Simulation summary

sinkankasite MnAl(HPO4)2(OH)·6H2O by r2SCAN+U+rVV10 -> unit cell volume 574.6 Å³, number of formula units Z 2, volume per atom 8.450 Å³
Ba2ScSbO6 (Fm-3m) by PET-OMAD-S (machine-learned potential) -> unit cell volume (40 atoms) 551.6 Å³
AgCuPdSn (F-43m, #216) by DFT (LDA) -> unit cell volume (16 atoms) 247.6 Å³
Ti3NbAl4 (Pm) by DFT (LDA) -> unit cell volume (8 atoms) 124.4 Å³
L12 PdCu3 (Pm-3m) by DFT-PBEsol -> unit cell volume 48.61 Å³, number of atoms in the cell 4
HfTiZr6Pd4 (I4mm) by r2SCAN+SOC -> unit cell volume 466.4 Å³, number of formula units Z 2, volume per atom 19.43 Å³
NiThS2 (P3m1, #156) by DFT-r2SCAN -> unit cell volume 82.12 Å³, number of formula units Z 1
α-sodium manganese dioxide (C2/m, #12) by DFT-PBEsol (remark: not the ground state) -> unit cell volume 86.59 Å³, number of atoms in the cell 8
Fe2Co2PtNi (Amm2, #38) by DFT-PBE -> unit cell volume 291.9 Å³, number of atoms in the cell 24
Li2SrTa2O7 (I4/mmm) by DFT-PBE -> unit cell volume (24 atoms) 292.2 Å³
BaMgAg (I4/mmm) by N12 -> unit cell volume (12 atoms) 379.3 Å³
CaAgTeI (R-3m) by DFT (LDA) -> unit cell volume (hexagonal axes) 729.6 Å³, number of formula units Z 6, volume per atom 30.40 Å³
Sb4SeTe5 (P2/m, #10) by HSE06+D3 -> unit cell volume 313.3 Å³, number of formula units Z 1, volume per atom 31.33 Å³
MoFeAl (I4mm, #107) by RPBE -> unit cell volume (6 atoms) 80.74 Å³
ordered Zr0.5Ti0.5C (R-3m, #166) by DFT-PBE -> unit cell volume (hexagonal axes) 139.7 Å³, number of atoms in the cell 12
Fe3Al2Si3 (P-1) by CHGNet 0.3.0 (machine-learned potential) -> unit cell volume (16 atoms) 197.3 Å³, volume per atom 12.33 Å³
Ti6O (P-31m) by CHGNet 0.3.0 (machine-learned potential) -> unit cell volume (7 atoms) 108.7 Å³
SnGeSSe3 (Cm, #8) by rVV10 -> unit cell volume 587.3 Å³, number of formula units Z 4, volume per atom 24.47 Å³
Ba2Sc8Ir5Cu3 (I4/mmm, #139) by DFT-r2SCAN -> unit cell volume (Z = 2) 811.4 Å³
NaCa4Sb3 (I4/mcm) by DFT-PBE -> unit cell volume (32 atoms) 985.9 Å³
FrMnFeF6 (Imma, #74) by r2SCAN+U -> unit cell volume (Z = 4) 603.0 Å³, volume per atom 16.75 Å³
RuRh (Pmmn, #59) by DFT-HSE06 -> unit cell volume (Z = 2) 53.40 Å³
In2Ga2P3As (P3m1) by r2SCAN+D3(BJ) -> unit cell volume 186.2 Å³, number of formula units Z 1
HfZrTiSe6 (Cm, #8) by r2SCAN+D3(BJ) -> unit cell volume 435.9 Å³, number of formula units Z 2, volume per atom 24.22 Å³
ordered Zn0.75Cd0.25S0.75Se0.25 (Cm, #8) by DFT-PBEsol -> unit cell volume 341.4 Å³, number of atoms in the cell 16
LiTcF6 (Fm-3m, #225) by rSCAN -> unit cell volume (32 atoms) 451.8 Å³, volume per atom 14.12 Å³
Al2BAs3 (P3m1, #156) by DFT (LDA) -> unit cell volume (Z = 1) 116.1 Å³
CdZn2SeTe2 (C222, #21) by DFT-HSE06 -> unit cell volume 311.5 Å³, number of formula units Z 2, volume per atom 25.96 Å³
strontium indate (Pnma, #62) by PET-MAD-S 1.6+D3(BJ) (machine-learned potential) -> unit cell volume (Z = 4) 368.1 Å³, volume per atom 13.15 Å³
delta-Al3Ni2 by MEAM (force field) -> unit cell volume (5 atoms) 69.90 Å³, volume per atom 13.98 Å³
La2CdZnSb2O2 (P-4m2, #115) by DFT-PBEsol -> unit cell volume 171.8 Å³, number of formula units Z 1
Ti2Fe3Al2 (P6/mmm, #191) by DFT-PBE -> unit cell volume 95.41 Å³, number of atoms in the cell 7, volume per atom 13.63 Å³